DFT-r2SCAN predicts that rhombohedral BiBr3 (bismuth bromide) in R-3 has a mean electron mass of 0.76 electron masses.
DFT-HSE06 gives tetragonal Cd2SnSiP4 in I-42m (remark: doubtful) a mean electron mass of 0.13 electron masses.